When CaZnCu4O6 [Pmm2, #25] is calculated with DFT (PBE), the unit cell volume is 139.3 Å³, the number of formula units Z is 1 and the volume per atom is 11.61 Å³.

When BiScSe3 [Pnma, #62] is calculated with r²SCAN+rVV10, the unit cell volume is 530.0 Å³, the number of atoms in the cell is 20 and the volume per atom is 26.50 Å³.

When LiCrGeO4 [P4_122, #91] is calculated with r²SCAN+U, the cell volume V (28 atoms) is 276.6 Å³.

We ran DFT (PBEsol) on Pb4GeS3Se2 [I4mm, #107] and found that its unit cell volume is 514.3 Å³ and its number of atoms in the cell is 20.

We ran PET-OMat-S (machine-learned potential) on MgCd5S2Te4 [P3m1, #156] and found that its unit cell volume (Z = 1) is 388.6 Å³.

When KTl5S3 [Cm, #8] is calculated with r2SCAN meta-GGA, the volume of the unit cell is 559.4 Å³ and the number of formula units Z is 2.

When Co2NiCu2 [P3m1] is calculated with PET-OMat-S (machine-learned potential), the unit cell volume is 112.0 Å³ and the number of atoms in the cell is 10.

We ran r²SCAN+D3(BJ) on Pt3Sn2SeS9 [Cm, #8] and found that its volume of the unit cell is 623.6 Å³ and its number of formula units Z is 2.

When GaInO3 [R3c, #161] is calculated with DFT (PBE), the cell volume (hexagonal axes) is 343.1 Å³ and the number of atoms in the cell is 30.

We ran r2SCAN meta-GGA on Rb2Zn3GaP4 [C222, #21] and found that its cell volume V is 455.6 Å³ and its number of atoms in the cell is 20.

We ran r²SCAN+rVV10 on TlIn4 [I4/m, #87] and found that its unit cell volume (10 atoms) is 263.6 Å³ and its volume per atom is 26.36 Å³.

When ScLuSi2O7 [C2] is calculated with DFT (PBEsol), the conventional cell volume (Z = 2) is 263.7 Å³.

When post-perovskite CaPtO3 is calculated with SevenNet-0 (machine-learned potential), the conventional cell volume is 236.8 Å³, the number of atoms in the cell is 20 and the volume per atom is 11.84 Å³.

When CrCo3 [I4/mmm, #139] is calculated with MEAM (force field), the unit cell volume (Z = 2) is 89.02 Å³.

When Hg5Se2Te3 [R3m, #160] is calculated with Stillinger-Weber (force field), the volume of the unit cell (hexagonal axes) is 941.9 Å³ and the number of atoms in the cell is 30.

We ran r²SCAN+U+rVV10 on MgMn5Br12 [C2/m, #12] and found that its unit cell volume (Z = 2) is 967.0 Å³.